orthorhombic GeS
functional: a photovoltaic cell's simulation (drift-diffusion, with HSE06's gap and AMSET on r²SCAN's bands)
cell efficiency in sunlight: 10.0 %
fill factor in sunlight: 71 %
short-circuit current per watt in sunlight: 159 mA/W
open-circuit voltage in sunlight: 0.89 V